Calculated properties

At the r2SCAN level, tetragonal Pd1 Pt4 Rh4 (I4/mmm) shows an EFG Vzz (Rh) of 0.38 ×10²¹ V/m² and an electric field gradient asymmetry η at the palladium nucleus of 0.00.
According to r2SCAN+rVV10, trigonal Br6 Cd1 Ge1 Sn1 (P-31c) has an EFG Vzz (Cd) of -0.071 ×10²¹ V/m², an electric field gradient asymmetry η at the cadmium nucleus of 0.00, an EFG Vzz (Sn) of 0.38 ×10²¹ V/m², an electric field gradient asymmetry η at the tin nucleus of 0.00, an EFG Vzz (Ge) of 0.59 ×10²¹ V/m² and an electric field gradient asymmetry η at the germanium nucleus of 0.00.
At the r2SCAN+rVV10 level, C14H10CoN6O4 (Cc) shows an EFG Vzz (Co) of 11.5 ×10²¹ V/m², an electric field gradient asymmetry η at the cobalt nucleus of 0.51, an absolute value of the nuclear quadrupole coupling constant of cobalt of 117 MHz and a highest NQR transition frequency for Co of 24.4 MHz.
According to r2SCAN, monoclinic C2 Nb1 Ti2 (C2/c) has an EFG Vzz (Nb) of -8.98 ×10²¹ V/m², an electric field gradient asymmetry η at the niobium nucleus of 0.50, an absolute value of the nuclear quadrupole coupling constant of niobium of 69.5 MHz, a highest NQR transition frequency for Nb of 11.4 MHz, an EFG Vzz (C) of 0.28 ×10²¹ V/m² and an electric field gradient asymmetry η at the carbon nucleus of 0.87.
At the r2SCAN level, tetragonal Al2 Co1 Hf2 Ir2 Mg1 (P-4m2) shows an EFG Vzz (Mg) of 0.24 ×10²¹ V/m², an electric field gradient asymmetry η at the magnesium nucleus of 0.00, an absolute value of the nuclear quadrupole coupling constant of magnesium of 1.16 MHz, a highest NQR transition frequency for Mg of 0.349 MHz and an electric field gradient asymmetry η at the hafnium nucleus of 0.72.
At the r2SCAN level, Ni2RuZnN (P4/mmm) shows an EFG Vzz (N) of -2.75 ×10²¹ V/m², an electric field gradient asymmetry η at the nitrogen nucleus of 0.00, an absolute value of the nuclear quadrupole coupling constant of nitrogen of 1.36 MHz and a highest NQR transition frequency for N of 1.02 MHz.
According to r2SCAN, Y6BiAs2P3 (C2/m) has an EFG Vzz (Bi) of 8.63 ×10²¹ V/m², an electric field gradient asymmetry η at the bismuth nucleus of 0.32, an absolute value of the nuclear quadrupole coupling constant of bismuth of 88.1 MHz, a highest NQR transition frequency for Bi of 14.6 MHz, an EFG Vzz (As) of 0.72 ×10²¹ V/m² and an electric field gradient asymmetry η at the arsenic nucleus of 0.09.
At the r2SCAN level, monoclinic Ho3 La1 S6 (P2_1/m) shows an EFG Vzz (La) of -3.73 ×10²¹ V/m², an electric field gradient asymmetry η at the lanthanum nucleus of 0.40, an absolute value of the nuclear quadrupole coupling constant of lanthanum of 18.6 MHz and a highest NQR transition frequency for La of 3.92 MHz.
At the r2SCAN+rVV10 level, rhombohedral Ag1 Sn2 Te4 (R-3m) shows an EFG Vzz (Ag) of 1.06 ×10²¹ V/m², an electric field gradient asymmetry η at the silver nucleus of 0.00, an EFG Vzz (Sn) of -0.29 ×10²¹ V/m² and an electric field gradient asymmetry η at the tin nucleus of 0.00.
According to r2SCAN+rVV10, trigonal Br6 Pb2 Ra1 (P-31m) has an EFG Vzz (Ra) of 4.39 ×10²¹ V/m², an electric field gradient asymmetry η at the radium nucleus of 0.00, an EFG Vzz (Pb) of 0.83 ×10²¹ V/m², an electric field gradient asymmetry η at the lead nucleus of 0.00, an EFG Vzz (Br) of -12.2 ×10²¹ V/m² and an electric field gradient asymmetry η at the bromine nucleus of 0.16.
According to r2SCAN, rhombohedral Hf3 N8 Ta1 Zr3 (R-3m) has an EFG Vzz (Hf) of 4.06 ×10²¹ V/m², an electric field gradient asymmetry η at the hafnium nucleus of 0.23, an absolute value of the nuclear quadrupole coupling constant of hafnium of 331 MHz, a highest NQR transition frequency for Hf of 70.5 MHz, an EFG Vzz (Zr) of -1.38 ×10²¹ V/m² and an electric field gradient asymmetry η at the zirconium nucleus of 0.92.
At the r2SCAN level, orthorhombic O5 Tb2 Ti1 (Pnma) shows an EFG Vzz (Ti) of -4.81 ×10²¹ V/m², an electric field gradient asymmetry η at the titanium nucleus of 0.01, an absolute value of the nuclear quadrupole coupling constant of titanium of 28.7 MHz and a highest NQR transition frequency for Ti of 6.15 MHz.